Simulation summary

According to r2SCAN+SOC, Ir8Cu [I4/mmm] has an average DOS within approximately ±0.2 eV of the Fermi level of 1.056 states/eV per atom.
According to DFT-r2SCAN, Ti4VBi2 [I4/mcm] has an absolute value of eQV_zz/h at the vanadium nucleus of 2.37 MHz, a highest-frequency V NQR line of 0.507 MHz, a main component V_zz of the EFG tensor at Bi of 26.2 ×10²¹ V/m², an EFG asymmetry (Bi) of 0.79, an absolute value of eQV_zz/h at the bismuth nucleus of 267 MHz and a highest-frequency Bi NQR line of 42.2 MHz.
According to r2SCAN+U, Na2CuHgF6 [P21/c] has an absolute value of eQV_zz/h at the copper nucleus of 107 MHz and a highest-frequency Cu NQR line of 53.6 MHz.
At the DFT-r2SCAN level, Fe3NiIr2 [Cmmm] shows a plasma energy of 4.12 eV, an rms Fermi velocity ⟨v_F²⟩^(1/2) of 4.06 ×10⁵ m/s, a ρ·λ of 12.4 ×10⁻¹⁶ Ω m², a minimum plasma frequency of 3.06 eV, a largest principal value of ω_p of 5.59 eV and a best-axis ρλ of 7.27 ×10⁻¹⁶ Ω m².
At the r2SCAN+rVV10 level, Rb2Pd2NpTe4 [C2/m] shows a mean Bader atomic volume of rubidium of 28.7 Å^3, a mean Bader atomic volume of palladium of 21.5 Å^3, a mean Bader atomic volume of neptunium of 22.0 Å^3 and a mean Bader atomic volume of tellurium of 40.0 Å^3.
At the r2SCAN shifted to the HSE06 gap level, Ag8GeS6 [Pmn2_1] shows a refractive index for 589 nm light polarised parallel to the a-axis of 2.96, an index of refraction along b at a wavelength of 589 nm of 2.88 and a refractive index n_c at 589 nm of 2.90.
According to MACE-MPA-0 (machine-learned potential), Y6FeO12 [R-3] has a lowest ω_opt(Γ) (< 0 if imaginary) of 112.2 cm-1.
At the DFT-r2SCAN level, BaPr2CuO5 [P4/mbm] (remark: 4f levels left out) shows an energy above the convex hull of 0.0 meV per atom, a D_calc of 6.96 g/cm^3 and a total magnetic moment without the 4f contribution of 1 μB per formula unit.